Simulation summary

CdGeN$_2$ (I$\bar{4}$2d), small hole polaron | r²SCAN (remark: no self-trapped carrier was found) | E$_{ST}$ 0.00 eV
La$_2$O$_6$RhY (P2$_1$/c), small hole polaron | r²SCAN | E$_{ST}$ 0.46 eV | trap level above the valence band edge 1.14 eV | lattice deformation energy 0.68 eV | hopping energy barrier E$_{hop}$ 0.14 eV